Calculated properties

## CN2Ni in Cmcm, #63
LDA results
max. atomic spin moment m_s: 0.976 μB

## Ca2MnO3 in Immm, #71, uniaxial [010] strain of +3.6%
HSE06 results
max. atomic spin moment m_s: 4.560 μB

## Rb2P2MnS6 in P21/c, (010) surface, 12.2 Å film
PBEsol results
max. atomic spin moment m_s: 4.301 μB

## I6MnZn2 in P-31m, #162
HISS results
max. atomic spin moment m_s: 4.718 μB

## ScAlO3 perovskite in Pnma, Mo substituting for Al, 1 in 8
r²SCAN results
remark: doubtful: two programs disagree under PBEsol
max. atomic spin moment m_s: 1.734 μB

## AgCl6Fr2Mo in Fm-3m, #225, using the Fr2MoAgBr6 cell parameters
r²SCAN results
max. atomic spin moment m_s: 2.361 μB

## MnS2 in P-3m1, #164
mBEEF results
max. atomic spin moment m_s: 3.185 μB
measured: MnS2 (pyrite, Pa-3): ordered moment 5 μB (for Mn)

## AuBaCuF6 in C2, #5
HSE03 results
max. atomic spin moment m_s: 0.782 μB